formula & space group & system & method & remark & effective mass of electrons [m_e] & experiment \\
\hline
BeHgS2 & R3m, no. 160 & ε_[0001] = +3.6%, uniaxial & DFT-PBEsol & - & 0.10 & - \\
ordered Hf0.75Zr0.25O2 & I-42m, no. 121 & - & vdW-DF-cx & - & 0.82 & - \\
zinc silicon nitride & R-3m, no. 166 & - & mBJ & - & 0.46 & - \\
Nowotny–Juza LiMgAs & - & P = 20 GPa & LDA+SOC & - & 0.27 & - \\
HfSeS & R3m, no. 160 & - & DFT-r2SCAN & - & 0.41 & - \\
Ag2H2OSe & Pm & - & mBJ & - & 0.29 & - \\
marcasite-type osmium diantimonide & - & - & DFT-PBE & - & 0.72 & - \\
hexagonal lanthanum oxysulfide & - & P = 16 GPa & DFT-PBEsol & doubtful & 0.87 & - \\
ordered Mg0.5Zn0.5O & P-4m2, no. 115 & (100) biaxial strain, ε∥ = +1.6%, ε⊥ = 0 & PW91 & - & 0.25 & - \\
AlBN2 & P-4m2, no. 115 & under biaxial strain of +1% in the (110) plane & optB88-vdW & - & 0.42 & - \\
corundum-type indium oxide & - & under biaxial strain of +1.5% in the (0001) plane & DFT-PBEsol & - & 0.14 & unstrained In2O3 (Ia-3): electron mass 0.3 m_e (crystalline) \\
sodium chloride & - & - & DFT-PBEsol & - & 0.39 & - \\
B3 beryllium sulfide & - & ε_[111] = +1.6%, uniaxial & DFT-r2SCAN & - & 0.37 & - \\
Cd2SiGeAs4 & I-4, no. 82 & - & GLLB-SC & - & 0.04 & - \\
ScGaAl2N4 & I-4, no. 82 & - & DFT-PBEsol & doubtful & 0.55 & - \\
RbI2Cl & R3m & - & r2SCAN+rVV10 & - & 1.00 & - \\
aluminum nitride & - & ε_[1-100] = -1.5%, uniaxial & r2SCAN+D3(BJ) & - & 0.31 & - \\
alpha-lithium antimonide & - & - & PBE+D3(BJ) & - & 0.26 & - \\
cubic potassium zinc fluoride & - & - & DFT-PBEsol & - & 0.44 & - \\
Mg3ZnO4 & Pm-3m & -3% biaxial strain in the (001) plane & DFT-PBEsol & - & 0.29 & - \\
Bi2ScAlO6 & R3m, no. 160 & 1/1 superlattice & DFT (LDA) & - & 0.38 & - \\
zinc-blende GaSb & F-43m & at 2 GPa & MS2 & doubtful & 0.04 & GaSb (cubic (Td), F-43m) at ambient pressure: electron mass 0.042 m_e (single crystal) \\
SrGaSnH & P3m1 & on the lattice of SrGaGeH & LAK & - & 0.33 & - \\
LuScO2Br2 & P4mm & - & revPBE & - & 2.17 & - \\
tetragonal yttrium oxychloride & P4/nmm, no. 129 & - & DFT-r2SCAN & - & 0.54 & - \\
ZrSiC2 & R3m, no. 160 & ε_[0001] = +0.75%, uniaxial & DFT-PBEsol & - & 0.49 & - \\
Ag2BaSiSe4 & I222, no. 23 & - & DFT-r2SCAN & - & 0.24 & - \\
NaNbN2 & R-3m, no. 166 & - & DFT-PBEsol & - & 0.60 & - \\
titanium orthosilicate & Cmmm, no. 65 & - & DFT-PBEsol & - & 0.83 & - \\
GaAl5Sb3As3 & Pm, no. 6 & - & mBJ & - & 0.18 & - \\
CsInTe2 & I-4m2, no. 119 & - & r2SCAN+rVV10 & - & 0.20 & - \\
Rb2N2O3Se2S & Pm, no. 6 & - & DFT-PBEsol & doubtful & 1.22 & - \\